With r²SCAN, we obtain for Pd2LaGe2 (space group I4/mmm, tetragonal) a shear modulus μ of 43 GPa and a tensile modulus of 114 GPa.